tetradymite-type Hf2PTe2 (space group R-3m) (gap: HSE06) was studied in Meep, on r2SCAN, where its mask ΔBF between two pitches equals 5.7 nm and its image contrast of the mask's dense lines equals 97.7 %.